First-principles data

P63/mmc MoS2(0001) with a Pmc21 AlInN2(010) [wurtzite (10-10)] overlayer; r2SCAN+rVV10; work of separation 0.701 J m⁻²; shortest distance across the interface 2.76 Å; interface dipole (ID) 0.192 eV
Cmc21 K2S3(010) with a Fd-3m La2Sn2O7(100) overlayer; r2SCAN+rVV10; work of separation 0.683 J m⁻²; shortest distance across the interface 2.48 Å; interface dipole (ID) 3.45 eV
β-PbO2 (P42/mnm), calculated at 300 K; DFT (r2SCAN); κ_L ∥ a (within one 100 nm grain) 8.3 W/(m K); single-grain lattice thermal conductivity κ_l (b axis, 100 nm grain) 8.3 W/(m K); c-axis κ_ph within one 100 nm crystallite 10 W/(m K)
RbTaO3 (Pm-3m); LDA (VWN); computed minimum direct band gap 2.440 eV
LiGdPo2 (R-3m); hybrid DFT (HSE06); computed minimum direct band gap 1.52 eV
KNa2CuO2 (I4mm); DFT (r2SCAN); Fröhlich coupling constant α for electrons 3.68; electron polaron stabilization energy 125 meV; m*_pol (electron) 1.9 m0; α_h 8.42; average longitudinal optical (LO) phonon energy 32 meV
C16H18Cl2O2Sn (P-1); r2SCAN+rVV10; splitting of the top two valence bands 0.05 eV
Pb2SnGeAs4 (I-4); PET-MAD-S 1.6 (machine-learned potential); wavenumber of the lowest-lying optical phonon at the Brillouin zone centre (negative if imaginary) 22.63 cm⁻¹
SrMg3Sn2 (C2/m); DFT (r2SCAN); C11 69.1 GPa; C12 21.1 GPa; C13 26.5 GPa; C22 83.8 GPa; C23 22.6 GPa; C33 62.0 GPa
VMnCoGa (P-43m); DFT (r2SCAN); average volume of vanadium atoms by Bader partitioning 10.3 Å³; average volume of manganese atoms by Bader partitioning 12.7 Å³; average volume of cobalt atoms by Bader partitioning 12.9 Å³; average volume of gallium atoms by Bader partitioning 13.2 Å³
Ti3NiPd2 (Cmmm); DFT (r2SCAN); average volume of titanium atoms by Bader partitioning 10.7 Å³; average volume of nickel atoms by Bader partitioning 16.6 Å³; average volume of palladium atoms by Bader partitioning 19.9 Å³
YSc2Au3 (P4/mmm); DFT (r2SCAN) (remark: doubtful: two programs disagree under PBEsol); refractive index at 589 nm 1.426; refractive index at 193 nm 1.617
CaAl2Sb2O7 (R-3); hybrid DFT (HSE06); magnetic moment 0.00 μB/atom
sursassite Mn2Al3Si3O11(OH)3; optB88-vdW; E_f -2.52 eV atom⁻¹
ScCoRuGe (F-43m); DFT (r2SCAN); Fermi-level DOS projected onto Sc 3d orbitals (per eV per Sc atom) 0.038; Fermi-level DOS projected onto Co 3d orbitals (per eV per Co atom) 0.19; Fermi-level DOS projected onto Ru 4d orbitals (per eV per Ru atom) 0.13; Fermi-level DOS projected onto Ge 4s orbitals (per eV per Ge atom) 0.00; Fermi-level DOS projected onto Ge 4p orbitals (per eV per Ge atom) 0.020
SiP2, Ge on the P site (site 2 of 4) in a sheet, 1 in every 32 substituted; PBEsol+D3; EA 5.28 eV
C6H9Br2IN2 (P-1); r2SCAN+rVV10; ratio of bulk modulus to shear modulus 2.58; longitudinal acoustic velocity 2.67 km/s; transverse wave speed c_T 1.35 km/s; v_m 1.51 km/s; characteristic Debye temperature Θ 193 K; minimum lattice thermal conductivity 0.55 W/(m K)
3C-SiC (F-43m), Ge on Si's site, in the growth that favours it most; r2SCAN with HSE06 band edges; E_f(q = 0, E_F = E_VBM) 0.85 eV
Ca3MgIn (Cmcm); DFT (r2SCAN); V/N 31.9 Å³ per atom
CsSbH (C2/m); PET-MAD-S 1.6 (machine-learned potential); wavenumber of the lowest-lying optical phonon at the Brillouin zone centre (negative if imaginary) 37.02 cm⁻¹
zinc-blende GaAs (F-43m), B on Ga's site next to In on Ga's site; hybrid DFT (HSE06); net magnetic moment of the defect with charge 0 0 μ_B
Sr2InSbO6 (Fm-3m); DFT (r2SCAN); m*_DOS (electrons) 0.24 m0; N_c at 300 K 3e+18 per cm³; gap to the next-higher conduction band 3.55 eV; m_h 2.0 m0; density of states effective mass of holes 5.7 m0; N_V (300 K) 3.4e+20 per cm³
Sr3DyRhO6 (R-3c), calculated at 600 K; DFT (r2SCAN); phonon frequency at which cumulative κ_lat reaches 50% of the total 66 cm⁻¹; phonon frequency at which cumulative κ_lat reaches 90% of the total 178 cm⁻¹
MgZnSnSe4 (I-4); r2SCAN+rVV10; average on-site harmonic force constant for magnesium 95 N/m; average on-site harmonic force constant for zinc 96 N/m; average on-site harmonic force constant for tin 200 N/m; average on-site harmonic force constant for selenium 119 N/m
CePmO2Te (I4mm); DFT (r2SCAN); m*_DOS (electrons) 1.3 m0; N_c at 300 K 3.7e+19 per cm³; CB1–CB2 separation within the CBM spin channel 0.22 eV; spin splitting between the conduction band edges 0.36 eV; m_h 22 m0; density of states effective mass of holes 13 m0
Zr2V4Zn3C3 (C2/c); DFT (r2SCAN); E_f -0.61 eV atom⁻¹
Sc4P3Se (Cmmm); DFT (r2SCAN); V/N 19.1 Å³ per atom
Zn5Se4S (R3m); DFT (r2SCAN); r2SCAN Boltzmann-transport lattice thermal conductivity κ_l along the best-conducting direction at 300 K 15.77 W/(m K)
HfPd6Pt (P4/mmm); DFT (r2SCAN); absorptive part of the interband relative permittivity at 3 eV 17; absorptive part of the interband relative permittivity at 5 eV 7.2
Zr2As2O (C2/m); DFT (PBEsol); E_f -1.59 eV atom⁻¹
SrMg9In3 (C2/m); DFT (r2SCAN); optical dielectric constant (real part, 633 nm) -24; imaginary part of the dielectric function at 633 nm 21
rock-salt SrSe (Fm-3m); HSEsol; length of lattice vector a 6.204 Å [observed: a = 6.243 Å (NaCl type, 298 K)]